formula, symmetry, method, unit cell volume (Z = 2) [Å³]
LiInThBr6, P-31c, r2SCAN+rVV10, 619.2
Ta2O5, C2/m, r2SCAN+D3(BJ), 193.4